DFT results

Task: estimate the r2SCAN+rVV10 result for ZrTeS (space group R3m).
Answer: EFG V_zz (Zr) -0.30 ×10²¹ V/m², asymmetry parameter η of the Zr EFG tensor 0.00, magnitude of the Zr quadrupole coupling constant 1.26 MHz, highest Zr NQR frequency 0.378 MHz, EFG V_zz (Te) -9.74 ×10²¹ V/m² and asymmetry parameter η of the Te EFG tensor 0.00

Q: What does r²SCAN give for rhombohedral Cs2 F12 Y1 Zn3 (space group R-3m)?
A: The EFG V_zz (Zn) is -3.91 ×10²¹ V/m², the asymmetry parameter η of the Zn EFG tensor is 0.23, the magnitude of the Zn quadrupole coupling constant is 11.5 MHz and the highest Zn NQR frequency is 3.42 MHz.

Q: What does r²SCAN give for cubic Al3 Ba1 Ru1 (space group Pm-3m)?
A: The EFG V_zz (Ba) is 0.00 ×10²¹ V/m², the EFG V_zz (Ru) is 0.00 ×10²¹ V/m², the EFG V_zz (Al) is -6.69 ×10²¹ V/m², the asymmetry parameter η of the Al EFG tensor is 0.00, the magnitude of the Al quadrupole coupling constant is 23.7 MHz and the highest Al NQR frequency is 7.12 MHz.

Q: What does r2SCAN+rVV10 give for orthorhombic As2 Cd1 Sr2 (space group Cmc2_1)?
A: The EFG V_zz (Cd) is 4.98 ×10²¹ V/m² and the asymmetry parameter η of the Cd EFG tensor is 0.91.

Task: estimate the r²SCAN result for tetragonal Hf2 Pd3 Sc1 (space group P4/mmm).
Answer: EFG V_zz (Sc) -0.96 ×10²¹ V/m², asymmetry parameter η of the Sc EFG tensor 0.00, magnitude of the Sc quadrupole coupling constant 5.10 MHz, highest Sc NQR frequency 1.09 MHz, EFG V_zz (Hf) 1.85 ×10²¹ V/m² and asymmetry parameter η of the Hf EFG tensor 0.00

Task: estimate the r2SCAN+rVV10 result for cubic Cs2 Gd1 I6 Li1 (space group Fm-3m).
Answer: EFG V_zz (Cs) 0.00 ×10²¹ V/m², EFG V_zz (Li) 0.00 ×10²¹ V/m², EFG V_zz (Gd) 0.00 ×10²¹ V/m², EFG V_zz (I) 14.4 ×10²¹ V/m², asymmetry parameter η of the I EFG tensor 0.00 and magnitude of the I quadrupole coupling constant 240 MHz

Task: estimate the r2SCAN+rVV10 result for monoclinic Ba1 Gd1 I4 (space group C2/c).
Answer: EFG V_zz (Ba) 5.03 ×10²¹ V/m², asymmetry parameter η of the Ba EFG tensor 0.61, magnitude of the Ba quadrupole coupling constant 28.7 MHz, highest Ba NQR frequency 15.2 MHz, EFG V_zz (Gd) -16.0 ×10²¹ V/m² and asymmetry parameter η of the Gd EFG tensor 0.10

Q: What does r2SCAN+rVV10 give for Hg2SeBrCl (space group C2/m)?
A: The EFG V_zz (Cl) is 17.3 ×10²¹ V/m², the asymmetry parameter η of the Cl EFG tensor is 0.05, the magnitude of the Cl quadrupole coupling constant is 34.2 MHz and the highest Cl NQR frequency is 17.1 MHz.

Task: estimate the r2SCAN+rVV10 result for rhombohedral At1 Ba2 Sb1 (space group R-3m).
Answer: EFG V_zz (Ba) 3.81 ×10²¹ V/m², asymmetry parameter η of the Ba EFG tensor 0.00, magnitude of the Ba quadrupole coupling constant 21.7 MHz, highest Ba NQR frequency 10.9 MHz, EFG V_zz (Sb) 4.55 ×10²¹ V/m² and asymmetry parameter η of the Sb EFG tensor 0.00

Q: What does r²SCAN give for rhombohedral La3 Ni2 Zn7 (space group R-3m)?
A: The EFG V_zz (Ni) is 2.18 ×10²¹ V/m², the asymmetry parameter η of the Ni EFG tensor is 0.00, the magnitude of the Ni quadrupole coupling constant is 8.55 MHz and the highest Ni NQR frequency is 4.28 MHz.

Q: What does r²SCAN give for orthorhombic Lu1 Mn2 (space group Cmcm)?
A: The EFG V_zz (Lu) is -3.81 ×10²¹ V/m², the asymmetry parameter η of the Lu EFG tensor is 0.03, the magnitude of the Lu quadrupole coupling constant is 322 MHz and the highest Lu NQR frequency is 68.9 MHz.

Task: estimate the r²SCAN result for tetragonal Ca1 Ir2 Nb1 Zr1 (space group I-4m2).
Answer: EFG V_zz (Ca) 1.69 ×10²¹ V/m², asymmetry parameter η of the Ca EFG tensor 0.00, magnitude of the Ca quadrupole coupling constant 1.67 MHz, highest Ca NQR frequency 0.358 MHz, EFG V_zz (Zr) 11.8 ×10²¹ V/m² and asymmetry parameter η of the Zr EFG tensor 0.00